Ti₆AlGaC₂ (Fm-3m, no. 225) by r2SCAN+rVV10 (remark: doubtful: it includes the strain energy of another functional's geometry) → energy of mixing from Ti3AlC and Ti3GaC in the Pm-3m structure 0.623 meV/atom